Calculated properties

Sr5Al (R32), on the lattice of Sr5Mg | MS-B86bl (remark: doubtful: the average over energy may be far from the value at the Fermi level itself, and can even change the other way) | average DOS within approximately ±0.2 eV of the Fermi level 1.200 states/eV per atom
P-4m2 CdZnTe2(112) [zincblende (110)] on F-43m ZnTe(110) | r²SCAN+rVV10 | work of separation 0.839 J/m2 | shortest interatomic distance across the interface 2.62 angstrom | interfacial dipole shift -0.0132 eV
MgSb2Se4 (C2/m) | r²SCAN+rVV10 | average Mg Bader charge 1.67 e | average Sb Bader charge 1.02 e | average Se Bader charge -0.93 e
Cu₂Si (No. 63) | r2SCAN meta-GGA | average volume of copper atoms by Bader partitioning 11.2 Å^3 | average volume of silicon atoms by Bader partitioning 13.3 Å^3
Ti₂Ru₂CoCuAl₂ (No. 115) | DFT-LDA | lowest q = 0 optical phonon frequency ν_opt (minus sign if imaginary) 145.9 cm^-1
Cs₂SnI₃Cl (No. 71) | r²SCAN+rVV10 | shortest Sn–Cl bond length 2.76 angstrom | shortest Sn–I bond length 3.05 angstrom | shortest Cs–I bond length 3.79 angstrom
bilayer with GaS on top of WSeTe | r²SCAN+rVV10 with HSE06 band edges (remark: this method failed a lab check: barrier for holes) | valence band discontinuity ΔE_v (positive if higher in WSeTe) 2.15 eV
Rh₃Ag₂Cu₂ (No. 107) | vdW-DF3-opt2 | average DOS within approximately ±0.2 eV of the Fermi level 1.003 states/eV per atom
Pr₂ThS₅ (No. 62), at 600 K | r2SCAN meta-GGA | median mean free path (MFP) of heat-conducting phonons 20 nm | median v_g of heat-carrying phonons 2.3 km/s | median lifetime of heat-carrying phonons 7.3 ps
Ag₃Au₂Zn₃ (No. 47) | r2SCAN meta-GGA | bulk resistivity times mean free path along the axis where the product is largest 9.66 ×10⁻¹⁶ Ω m²
Cu2Ti3Nb2O12 (P21/c) | HSE06 hybrid DFT | atomic volume 12.1 Å³ per atom
Pb₄SiGe₃ (No. 156), -0.75% biaxial strain in the (10-10) plane | r2SCAN meta-GGA | lowest q = 0 optical phonon frequency ν_opt (minus sign if imaginary) 24.00 cm^-1
sodium ferrite (No. 92), neutral O vacancy (VO), O-rich | r²SCAN+U | formation energy 4.11 eV
Ca₄Bi₆O₁₃ (No. 38), (120) surface, outermost layer 3 O, subsurface Ca, from the bulk band edges | HSE06 hybrid DFT | VBM depth below vacuum 5.95 eV
Zr₂MoAu (No. 123), +0.75% shear strain between [100] and [001] | r2SCAN meta-GGA | average DOS within approximately ±0.2 eV of the Fermi level 0.748 states/eV per atom | mean carrier speed at the Fermi energy 4.106 10⁵ m/s | ΔE vs. the undeformed cell 0.080 meV per atom | shear stress τ 0.190 GPa
CaPdSn (Pnma) | r2SCAN meta-GGA | per-atom electron population of the occupied Pd(4d) states 9.5 | normalized first moment of the occupied Pd 4d projected density of states about E_F -3.20 eV | per-atom electron population of the occupied Sn(5s) states 1.6 | normalized first moment of the occupied Sn 5s projected density of states about E_F -7.52 eV | per-atom electron population of the occupied Sn(5p) states 3.3 | normalized first moment of the occupied Sn 5p projected density of states about E_F -2.51 eV
ScAsTe (P4/nmm) | r2SCAN meta-GGA | zz component of the Sc electric-field-gradient tensor in its principal axis system 0.76 ×10²¹ V/m² | EFG asymmetry parameter η at the Sc site 0.00 | Sc quadrupolar coupling constant C_Q (absolute value) 4.04 MHz | highest ν_NQR(Sc) 0.865 MHz | zz component of the As electric-field-gradient tensor in its principal axis system -26.2 ×10²¹ V/m² | EFG asymmetry parameter η at the As site 0.00
Mn₃VO₆ (No. 36) | r²SCAN+U shifted to the HSE06 gap | RI at 589 nm (along a) 2.29 | refractive index at 589 nm for light polarized along b 2.19 | refractive index n_c at 589 nm 2.33
Nb₂Si₃C₅ (No. 160) | PET-OMAD-S (machine-learned potential) | lowest q = 0 optical phonon frequency ν_opt (minus sign if imaginary) 54.53 cm^-1
Ca3Ni2Sn3 (C2/m) | r2SCAN meta-GGA | reflectance at a wavelength of 450 nm 41 % | reflectance at a wavelength of 550 nm 49 % | reflectance at a wavelength of 633 nm 53 % | reflectance at a wavelength of 650 nm 55 %
Na₂SrPbCl₆ (No. 146) | r2SCAN meta-GGA | lowest q = 0 optical phonon frequency ν_opt (minus sign if imaginary) 62.54 cm^-1 | average high-frequency dielectric constant 2.853 | long-wavelength index of refraction (isotropic average) 1.689 | birefringence n_∥ − n_⊥ relative to the optic axis -0.013
La₂Ru₃Si (No. 166) | r2SCAN meta-GGA | absorption cross section per unit volume of a small sphere in water from 400 to 700 nm 13 μm²/μm³ | absorption cross section per unit volume of a small sphere in water from 700 to 1350 nm 3.7 μm²/μm³
CGe₂Si₅ (No. 156) | GFN1-xTB (tight binding) | lowest q = 0 optical phonon frequency ν_opt (minus sign if imaginary) 56.93 cm^-1
W₃MoSe₈ (No. 187), +2.4% biaxial strain in the (0001) plane | r²SCAN+rVV10 | lowest q = 0 optical phonon frequency ν_opt (minus sign if imaginary) 14.89 cm^-1